Simulation summary

With SevenNet-0 (machine-learned potential), we obtain for intermetallic MgTaCo6 (P4/mmm) a unit cell volume of 96.63 Å³ and a number of atoms in the cell of 8. With HSE, we obtain for intermetallic ZrAgIn2 (P4/mmm) a unit cell volume of 83.25 Å³ and a number of formula units Z of 1. With PET-OMat-S (machine-learned potential), we obtain for ScVSi4 (F222) a unit cell volume of 349.1 Å³ and a number of formula units Z of 4. Calculations on 1T-palladium diselenide with r²SCAN+SOC yield a unit cell volume of 61.60 Å³, a number of formula units Z of 1 and a volume per atom of 20.53 Å³. Calculations on cementite-type Pd3Si with vdW-DF3-opt2 yield a unit cell volume (16 atoms) of 232.3 Å³ and a volume per atom of 14.52 Å³. Calculations on Y4GeS3 (R-3m) with r²SCAN yield a unit cell volume (hexagonal axes, Z = 3) of 537.1 Å³. With r²SCAN, we obtain for intermetallic K2Pd (P6/mmm) a unit cell volume (3 atoms) of 87.32 Å³. With r²SCAN+rVV10, we obtain for LiNbO3-type gallium ferrite (R3c) a unit cell volume (hexagonal axes, Z = 6) of 293.4 Å³.